r2SCAN meta-GGA run on La₂Y₂PSbBi₂ (space group P2/m, monoclinic), under biaxial strain of -1.2% in the (100) plane finished: unit-cell parameter a = 7.827 Å, lattice constant b = 4.384 Å, length of lattice vector c = 7.690 Å, mass density = 6.844 g/cm3, average nearest-neighbor distance ⟨dNN⟩ = 3.092 Å, distance from lanthanum to the closest atom in its first coordination shell = 3.022 Å
DFT-LDA run on Au-Ag-Cu compound Au₂AgCu (space group Cmmm, orthorhombic) finished: near-Fermi-level density of states (DOS, window half-width ≈ 0.2 eV) = 0.270 states/eV per atom, average electron speed at the Fermi level = 11.12 10⁵ m/s
PBEsol+DMFT at 600 K with a fixed double counting, paramagnetic run on Cr-Fe-Al compound CrFeAl (space group P4/nmm, tetragonal), double counting: fixed, kelvin: 600 finished: energy gap from paramagnetic DMFT = 0.0 eV, ratio of the DMFT effective mass to the band mass = 2.60, DMFT Sommerfeld coefficient Cel/T per formula unit = 36.6 mJ/(mol K²), long-time local moment from DMFT = 1.30 Bohr magnetons, DMFT local moment μ_loc (instantaneous) = 2.12 Bohr magnetons
r2SCAN meta-GGA run on Sc5CoGa2 (space group Pbam) (remark: metallic, and in good metals electrons carry most of the heat) finished: bulk modulus divided by modulus of rigidity = 1.80, longitudinal sound velocity = 5.47 km/s, shear sound velocity = 3.09 km/s, mean sound speed = 3.44 km/s, Debye temperature TD = 380 K, minimum lattice thermal conductivity κ_min = 0.90 W/(m·K)
r2SCAN+rVV10 run on glassy In₀.₆₂Sn₀.₃₈O₁.₆₉ (remark: a learned potential made the glass) finished: optical dielectric constant = 4.46, static dielectric constant = 15.7
r2SCAN+U run on vanadium oxide (VO₂) (space group Pnma, orthorhombic), absolute temperature 300 K finished: phonon frequency at 50% of cumulative κ_lat (grain size 100 nm) = 106 cm^-1, phonon frequency at 90% of cumulative κ_lat (grain size 100 nm) = 331 cm^-1
r2SCAN meta-GGA run on Cu-Bi compound Cu₃Bi (space group Pm3̄m, cubic) finished: mean net atomic charge of Cu from Bader analysis = 0.01 e, mean net atomic charge of Bi from Bader analysis = -0.03 e
r2SCAN+rVV10 run on K₂LaP₂S₇ (space group P2₁/c, monoclinic) finished: shear modulus G = 10.8 GPa, Young's modulus = 28.0 GPa, Poisson's ratio = 0.30, mass density = 2.74 g/cm3, modulus of hydrostatic compression = 22.1 GPa, universal anisotropy index A^U = 1.2
HSE06 hybrid DFT run on amorphous AlN, N vacancy, mean over sites (remark: this method missed its lab check in oxides; a learned potential made the glass; often inside a band) finished: vertical CTL (+2 → +3) vs. VBM = -0.20 eV, vertical charge transition level below the CBM, charge +2 to +3 = 3.72 eV, vertical CTL (+1 → +2) vs. VBM = -0.14 eV, vertical charge transition level below the CBM, charge +1 to +2 = 3.66 eV
r2SCAN meta-GGA run on V-W-Mo compound VW₅Mo₆ (space group Immm, orthorhombic) finished: plasma energy ħω_p = 6.68 eV, rms electron group velocity at EF = 7.75 ×10⁵ m/s, bulk resistivity × electron mean free path = 9.18 ×10⁻¹⁶ Ω m², minimum plasma energy ħω_p = 6.61 eV, maximum Drude plasma frequency = 6.74 eV, figure of merit ρλ along the optimal transport axis = 9.05 ×10⁻¹⁶ Ω m²
MACE-MPA-0 (machine-learned potential) run on tungsten gallium carbide (W₂GaC) (space group R3m, rhombohedral) (remark: without LO-TO splitting) finished: highest-frequency Γ mode without LO–TO splitting = 373 cm^-1
r2SCAN+rVV10 with HSE06 band edges run on film of R3̄m Ba₃As₂O₈ (0001) on P6₃/mmc MoS₂ (0001) finished: Ev(Ba₃As₂O₈) - Ev(MoS₂) = -0.07 eV, Ec(Ba₃As₂O₈) - Ec(MoS₂) = 4.75 eV
r2SCAN+U run on aluminum chromium fluoride (AlCrF₆) (space group R3̄, rhombohedral) finished: elastic stiffness constant C15 = -8.8 GPa
r2SCAN with HSE06 band edges run on Bi6HfO8(PO4)2 (space group C2), interstitial Bi, in the growth that favours it most finished: ΔEf(q = +3) with the Fermi energy at the VBM = -3.69 eV, ΔEf(q = +2) with the Fermi energy at the VBM = -1.12 eV, ΔEf(q = +1) with the Fermi energy at the VBM = 1.71 eV, ΔEf(q = 0) with the Fermi energy at the VBM = 5.00 eV, ΔEf(q = -1) with the Fermi energy at the VBM = 7.83 eV
r2SCAN meta-GGA run on La-Zn-Ga compound LaZn₃Ga₄ (space group P4/mmm, tetragonal) finished: PDOS(EF) of lanthanum 5d orbitals per eV per atom of La = 0.26, PDOS(EF) of lanthanum 4f orbitals per eV per atom of La = 0.080, PDOS(EF) of zinc 3d orbitals per eV per atom of Zn = 0.008, PDOS(EF) of gallium 4s orbitals per eV per atom of Ga = 0.040, PDOS(EF) of gallium 4p orbitals per eV per atom of Ga = 0.17
PET-OMAD-S (machine-learned potential) run on lithium lanthanum selenide (LiLaSe₂) (space group P3̄m1, trigonal) finished: frequency of the lowest Γ-point optical mode (negative values denote imaginary frequencies) = 74.23 cm^-1
r2SCAN+SOC run on zirconium titanium palladium antimonide (Zr₂TiPd₄Sb₄) (space group I4̄2m, tetragonal), holes (remark: The undoped crystal's own electrons and holes change the coefficient by 10 μV/K or more up to 10¹⁸ per cm³ at 600 K and up to 10¹⁹ at 900 K, and the second set's often at heavier doping and lower temperature too. Those values hang on the gap, and on giving electrons and holes the same relaxation time. HSE06 gives these bands a gap of 0.79 eV) finished: Seebeck coefficient at 600 K and a carrier concentration of 1e+18 cm⁻³ = 551 uV/K, Seebeck coefficient at 600 K and a carrier concentration of 1e+19 cm⁻³ = 435 uV/K, Seebeck coefficient at 600 K and a carrier concentration of 1e+20 cm⁻³ = 245 uV/K, Seebeck coefficient at 600 K and a carrier concentration of 1e+21 cm⁻³ = 108 uV/K
r2SCAN meta-GGA run on lanthanum cobalt aluminum sulfide (La₃CoAlS₇) (space group P6₃, hexagonal) finished: E_above_hull = 7 meV/atom, cohesive energy = 5.34 eV/atom, mass density = 4.41 g/cm3
r2SCAN meta-GGA run on Na3AgNp3S8 (space group R-3m) finished: unsigned on-site spin magnetic moment (Np, w/ SOC) = 2.77 Bohr magnetons
r2SCAN meta-GGA run on SrRu3O9 (space group P21/m) finished: elastic stiffness constant C11 = 224 GPa, elastic stiffness constant C12 = 45.7 GPa, elastic stiffness constant C13 = 115 GPa, elastic stiffness constant C22 = 322 GPa, elastic stiffness constant C23 = 27.4 GPa, elastic stiffness constant C33 = 216 GPa
r2SCAN+U run on VSb(PO₄)₂ (space group P2₁/m, monoclinic) finished: mean net atomic charge of V from Bader analysis = 2.04 e, mean net atomic charge of Sb from Bader analysis = 2.14 e, mean net atomic charge of P from Bader analysis = 3.87 e, mean net atomic charge of O from Bader analysis = -1.49 e
r2SCAN+rVV10 run on manganese platinum arsenide (Mn₅PtAs₂) (space group I4/mmm, tetragonal) finished: ΔHf = -0.5 eV/atom
DFT (PBEsol) run on KRuTeO₆ (space group P312, trigonal) (remark: not the ground state) finished: transverse sound velocity vt of the polycrystalline aggregate = 2.403 km/s, elastic Debye temperature θD = 320.2 K
r2SCAN+rVV10 run on Y-Bi compound Y₂Bi (space group P4/nmm, tetragonal) finished: mean atomic volume = 29 Å³ per atom
DFT (PBEsol) run on Fe-Co compound Fe₃Co (space group P4/nmm, tetragonal), (100) facet, 8.4 Å thick layer finished: vacuum work function = 4.1 eV
r2SCAN+rVV10 and r2SCAN run on ordered MgTe₀.₈Se₀.₂ (space group P3m1, trigonal) (remark: signs depend on the cell's orientation) finished: e15 = 0.11 C/m2, e22 = -0.04 C/m2, e31 = 0.13 C/m2, e33 = -0.34 C/m2
r2SCAN meta-GGA run on ScGe₀.₅Ga₀.₅ (space group Cmcm, orthorhombic), random alloy finished: ΔHf = -0.8 eV/atom
HSE06 hybrid DFT run on KZnPO₄(100) surface (space group Pna2₁, orthorhombic), outermost layer half a plane of K, subsurface O, Zn, PO, 2 O, 2 O, PO, Zn, O, 2 K and O, from the bulk band edges finished: surface IP = 6.8 eV
r2SCAN+rVV10 run on Fd3̄m C (100)/P2₁/c Ba₂TiO₄ (101̄) finished: shortest interatomic distance across the interface = 1.24 Å
DFT (PBEsol) run on Ba2Mg6Si2Ge (space group Amm2) finished: near-Fermi-level density of states (DOS, window half-width ≈ 0.4 eV) = 0.400 states/eV per atom
r2SCAN meta-GGA run on Li7Pb2 (space group P-3m1) finished: ΔHf = -0.4 eV/atom
r2SCAN meta-GGA run on rubidium nickel hydride (Rb₃NiH₅) (space group P4/mbm, tetragonal) finished: cohesive energy = 2.31 eV/atom, mass density = 3.11 g/cm3